## chalcopyrite AgTlSe$_{2}$, ε$_{biax}$ = -1.5% in the (100) plane
PET-OMAD-S (machine-learned potential) results
strain energy: 1.634 meV per atom
average in-plane stress (tensile positive): -0.604 GPa

## CdZn4S2Te3 (R3m), +1.6% biaxial strain in the (10-10) plane, other dimensions held
MACE-MPA-0+D3(BJ) (machine-learned potential) results
strain energy: 4.902 meV per atom
average in-plane stress (tensile positive): 1.825 GPa

## Pb$_{5}$S$_{2}$Se$_{3}$ (I4/mmm, no. 139), ε$_{biax}$ = -1.5% in the (001) plane
r2SCAN results
strain energy: 6.040 meV per atom
average in-plane stress (tensile positive): -2.369 GPa

## GeSiO$_{4}$ (I4$_{1}$md, no. 109), +3% (001) biaxial strain, out-of-plane dimension fixed
PBEsol results
strain energy: 22.16 meV per atom
average in-plane stress (tensile positive): 12.34 GPa